| compound | space group | system | method | result |
|---|---|---|---|---|
| FrLuS2 | P63/mmc | - | r2SCAN | lowest zone-centre optic mode frequency (negative when imaginary) 34.35 1/cm; direction-averaged optical dielectric constant 4.866; direction-averaged n(0) 2.206; optical birefringence (extraordinary minus ordinary) -0.081 |
| BaLa3 | P4/mmm | - | BEEF-vdW | lowest zone-centre optic mode frequency (negative when imaginary) 36.89 1/cm |
| InGa3Te3S | P3m1 | +2% biaxial strain in the (0001) plane | rVV10 | lowest zone-centre optic mode frequency (negative when imaginary) 17.52 1/cm |
| Fe2Co | P-3m1 | +1.5% biaxial strain in the (0001) plane | PET-OMat-S (machine-learned potential) | lowest zone-centre optic mode frequency (negative when imaginary) 182.1 1/cm |
| W2P | I4/mcm | - | HSE12s | lowest zone-centre optic mode frequency (negative when imaginary) 94.74 1/cm |
| ZnHgS2 | P3m1 | - | LDA | lowest zone-centre optic mode frequency (negative when imaginary) 20.64 1/cm |
| NiAl5 | P-3m1 | - | HSE06 | lowest zone-centre optic mode frequency (negative when imaginary) 84.38 1/cm |
| MgAl2B2O7 | R32 | - | r2SCAN | lowest zone-centre optic mode frequency (negative when imaginary) 55.31 1/cm; lattice thermal conductivity at 300 K, averaged over x, y and z 6.856 W/m·K; κL perpendicular to c at 300 K 6.296 W/m·K; κL along the c axis at 300 K 7.978 W/m·K; average κL at 300 K (isotopically pure) 6.878 W/m·K |
| In4Al3As2Bi5 | R3m | - | PBEsol | lowest zone-centre optic mode frequency (negative when imaginary) 16.46 1/cm |
| F | Fmmm | at 1 GPa | HSE06+D3 | lowest zone-centre optic mode frequency (negative when imaginary) -56.42 1/cm |
| Co5PbGe | P4/mmm | - | MACE-MPA-0 (machine-learned potential) | lowest zone-centre optic mode frequency (negative when imaginary) 34.79 1/cm |
| CsNaMg2P2 | P4mm | - | PBEsol | lowest zone-centre optic mode frequency (negative when imaginary) 69.31 1/cm |
| CdScBi | P4/nmm | - | vdW-DF2 | lowest zone-centre optic mode frequency (negative when imaginary) 45.06 1/cm |
| NaAg3ZrS4 | P-43m | - | PBEsol | lowest zone-centre optic mode frequency (negative when imaginary) 44.25 1/cm; direction-averaged optical dielectric constant 5.399; direction-averaged n(0) 2.324; optical birefringence (extraordinary minus ordinary) 0.000 |
| VIr5 | P4/mmm | on the lattice of VPt5 | HSE06 | lowest zone-centre optic mode frequency (negative when imaginary) 54.50 1/cm |
| VNb | P4/nmm | - | MACE-MPA-0 (machine-learned potential) | lowest zone-centre optic mode frequency (negative when imaginary) 110.7 1/cm |
| CsRb2Ir3Te6 | Cm | - | PBEsol | lowest zone-centre optic mode frequency (negative when imaginary) 52.25 1/cm |
| γ-InSe | R3m | - | r²SCAN+D3(BJ) | lowest zone-centre optic mode frequency (negative when imaginary) 40.48 1/cm |
| KAgHfF6 | P312 | - | PBEsol | lowest zone-centre optic mode frequency (negative when imaginary) 22.55 1/cm; direction-averaged optical dielectric constant 2.136; direction-averaged n(0) 1.461; optical birefringence (extraordinary minus ordinary) -0.081 |
| GaAl6N3P4 | R3m | - | PET-MAD-S 1.6 (machine-learned potential) | lowest zone-centre optic mode frequency (negative when imaginary) 61.16 1/cm |
| NbRuIrCo | Pmmm | at 1.5 GPa | PET-OMat-S (machine-learned potential) | lowest zone-centre optic mode frequency (negative when imaginary) 135.1 1/cm |
| ZnAg5 | P4/mmm | - | PBEsol | lowest zone-centre optic mode frequency (negative when imaginary) 61.36 1/cm; basal-plane ρe-ph at 300 K 3.111 μΩ·cm; e-ph resistivity at 300 K (I ∥ c) 2.997 μΩ·cm; electron-phonon interaction constant lambda 0.194; average distance an electron travels between collisions at 300 K 31.36 nm |
| Al5As2P3 | R3m | +0.75% biaxial strain in the (0001) plane | PBEsol | lowest zone-centre optic mode frequency (negative when imaginary) 58.70 1/cm; direction-averaged optical dielectric constant 8.792; direction-averaged n(0) 2.965; optical birefringence (extraordinary minus ordinary) -0.015 |
| tungstenite (WS2) | P63/mmc | +3.38% shear strain between [11-20] and [0001] | LDA | lowest zone-centre optic mode frequency (negative when imaginary) 24.86 1/cm |